First-principles data

Ag2HgBr2I2 [P1], (010)-plane biaxial strain: +0.75% by DFT-PBEsol (remark: doubtful) => mean high-frequency relative permittivity 5.461, zero-frequency electronic refractive index (directional average) 2.337
NbGaF6 [R-3] by DFT (r2SCAN) => mean high-frequency relative permittivity 2.154, zero-frequency electronic refractive index (directional average) 1.468, signed birefringence (nε − nω) 0.003
Ca3ZnN2O [P4/mmm] by DFT-PBEsol (remark: doubtful) => mean high-frequency relative permittivity 5.645, directionally averaged lattice thermal conductivity κL at 300 K 8.651 W m-1 K-1, lattice thermal conductivity κ⊥ (normal to c) at 300 K 8.554 W m-1 K-1, κL,c(300 K) 8.846 W m-1 K-1, Tr(κL)/3 at 300 K with zero isotopic mass variance 9.011 W m-1 K-1, zero-frequency electronic refractive index (directional average) 2.376
CuInSe2 [I-42m] by DFT (r2SCAN) => mean high-frequency relative permittivity 6.680, zero-frequency electronic refractive index (directional average) 2.585; vs observed: CuInSe2 (I-42d): electronic permittivity = 8.1 (high frequency); CuInSe2 (chalcopyrite, I-42d): refractive index = 2.9
ordered SrBr0.25Cl1.75 [Pm] by DFT-PBEsol => mean high-frequency relative permittivity 2.890, zero-frequency electronic refractive index (directional average) 1.700
Li2ZnSnSe2Te2 [C2], fixed Li2CdSnSe2Te2 cell by DFT-PBEsol (remark: doubtful) => mean high-frequency relative permittivity 8.104, zero-frequency electronic refractive index (directional average) 2.847
Na2LiInBr2Cl4 [P1] by DFT-PBEsol => mean high-frequency relative permittivity 2.902, zero-frequency electronic refractive index (directional average) 1.703
ordered InBr0.5Cl0.5 [Pmmn], 2/2 superlattice by DFT-PBEsol (remark: doubtful) => mean high-frequency relative permittivity 6.832, zero-frequency electronic refractive index (directional average) 2.614
Be2Zn2Se3S [Cm] by AK13 => mean high-frequency relative permittivity 5.308, zero-frequency electronic refractive index (directional average) 2.304
CsYHgBr6 [P312], pressurized to 1 GPa by DFT (LDA) => mean high-frequency relative permittivity 3.653, zero-frequency electronic refractive index (directional average) 1.911, signed birefringence (nε − nω) -0.167
RbSn2Cl5 [I4/mcm] by DFT-PBEsol (remark: doubtful) => mean high-frequency relative permittivity 4.348, zero-frequency electronic refractive index (directional average) 2.085
monoclinic sodium azide by DFT (r2SCAN) => mean high-frequency relative permittivity 2.335, zero-frequency electronic refractive index (directional average) 1.528; vs observed: NaN3 (R-3m): electronic permittivity = 2.2, refractive index = 1.38 (in the basal plane)
ordered Li0.25Na0.75I [I-42m] by DFT-PBEsol => mean high-frequency relative permittivity 2.803, zero-frequency electronic refractive index (directional average) 1.674, signed birefringence (nε − nω) -0.002
Mg2AgInS4 [Cm] by DFT-PBEsol (remark: doubtful) => mean high-frequency relative permittivity 6.012, zero-frequency electronic refractive index (directional average) 2.452
Cs2ZrBr6 (cesium zirconium bromide) [P-3m1] by DFT (r2SCAN) => mean high-frequency relative permittivity 3.302, zero-frequency electronic refractive index (directional average) 1.817, signed birefringence (nε − nω) -0.026
BeCd2S3 [Cmc2_1] by SG4 => mean high-frequency relative permittivity 5.987, zero-frequency electronic refractive index (directional average) 2.447
SnC [P3m1] by DFT (r2SCAN) (remark: doubtful) => mean high-frequency relative permittivity 9.360, zero-frequency electronic refractive index (directional average) 3.059
Ba3Pb2SnS6 [C2] by DFT-PBEsol => mean high-frequency relative permittivity 8.482, zero-frequency electronic refractive index (directional average) 2.912
Mg5HgO6 [C2/m] by DFT-PBEsol => mean high-frequency relative permittivity 4.142, zero-frequency electronic refractive index (directional average) 2.035
Na2InPS4 [I-42m] by DFT (r2SCAN) => mean high-frequency relative permittivity 4.966, zero-frequency electronic refractive index (directional average) 2.228, signed birefringence (nε − nω) 0.150
BeZnGe2P2As2 [P1] by DFT-PBEsol (remark: doubtful) => mean high-frequency relative permittivity 12.94, zero-frequency electronic refractive index (directional average) 3.596
RbCaAt3 [P6_3/mmc] by DFT (r2SCAN) => mean high-frequency relative permittivity 3.510, zero-frequency electronic refractive index (directional average) 1.874, signed birefringence (nε − nω) 0.001
NaPS2 [Cc] by r²SCAN+D3(BJ) => mean high-frequency relative permittivity 4.612, zero-frequency electronic refractive index (directional average) 2.148
NaCuC2 [P4/mmm], (110)-plane biaxial strain: +2% by DFT-PBEsol (remark: doubtful) => mean high-frequency relative permittivity 4.660, zero-frequency electronic refractive index (directional average) 2.159